{"formula": "KTaB2O6", "sg": "Pmn21", "case": "electron transport", "xc": "HSE06 + spin-orbit coupling", "300 K Seebeck coefficient when doped to 1e+18 carriers per cubic centimeter [μV K⁻¹]": -538, "300 K Seebeck coefficient when doped to 1e+19 carriers per cubic centimeter [μV K⁻¹]": -341, "300 K Seebeck coefficient when doped to 1e+20 carriers per cubic centimeter [μV K⁻¹]": -162, "300 K Seebeck coefficient when doped to 1e+21 carriers per cubic centimeter [μV K⁻¹]": -55}
{"formula": "SbAsTe3", "sg": "C2/m", "case": "holes in the valence band", "xc": "r2SCAN + spin-orbit coupling", "remark": "The undoped crystal's own electrons and holes change the coefficient by 10 μV/K or more up to 10¹⁸ per cm³ at 300 K, up to 10¹⁹ at 600 K and up to 10²⁰ at 900 K, and the second set's often at heavier doping and lower temperature too. Those values, of which some even have their sign reversed, hang on the gap, and on giving electrons and holes the same relaxation time. r2SCAN usually makes a gap too narrow. HSE06 gives these bands a gap of 0.35 eV", "300 K Seebeck coefficient when doped to 1e+18 carriers per cubic centimeter [μV K⁻¹]": 300, "300 K Seebeck coefficient when doped to 1e+19 carriers per cubic centimeter [μV K⁻¹]": 201, "300 K Seebeck coefficient when doped to 1e+20 carriers per cubic centimeter [μV K⁻¹]": 96, "300 K Seebeck coefficient when doped to 1e+21 carriers per cubic centimeter [μV K⁻¹]": 59}